According to r²SCAN, FeGa₆Ge₆Tb₄ in Im-3m, no. 229 has a mean Bader basin volume (Tb) of 16.7 Å³, a mean Bader basin volume (Fe) of 13.5 Å³, a mean Bader basin volume (Ga) of 18.1 Å³ and a mean Bader basin volume (Ge) of 21.4 Å³.
At the r²SCAN level, Cs2BeTe2 in Ibam shows a r2SCAN gap without the coupling of 2.87 eV.